| Formula | Symmetry | Theory | Result |
|---|---|---|---|
| rock-salt GaAs | No. 225 | PET-OMAD-S (machine-learned potential) | cell volume V 149.4 Å³; number of formula units Z 4; volume per atom 18.68 Å³ |
| L10 NiPt | P4/mmm | DFT (r2SCAN) | unit cell volume 26.23 Å³; number of formula units Z 1; volume per atom 13.11 Å³ |